The (001) surface of RhBi2 (P21/c) (6.2 Å film) was studied in MACE-MPA-0 (machine-learned potential), where its surface energy γ equals 0.19 J/m^2.

Within DFT-r2SCAN, Sn₂ThO₆ (C2/m) is found to have a nearest-neighbour bond length d(Sn–O) of 2.01 angstrom and a nearest-neighbour bond length d(Th–O) of 2.35 angstrom.

MnGeO2 (Cmc21) (-2% biaxial strain in the (010) plane) was studied in rev-vdW-DF2, where its largest local magnetic moment (spin contribution) equals 4.086 μB, its total energy per atom referenced to zero strain equals 4.521 meV/atom and its ⟨σ∥⟩ (tension positive) equals -2.579 GPa.

In the lab, NiSeO3 (Pnma) shows an ordered moment of 2.11 μB (perovskite, for Ni, 2.3 K, neutron powder diffraction). NiSeO3 (Pnma) was studied in r²SCAN+U, where its maximum magnetic moment on an individual atom equals 1.71 μB, its Js equals 0.00 T and its ferromagnetic stabilization energy relative to the lowest competing magnetic order equals -19 meV per magnetic atom.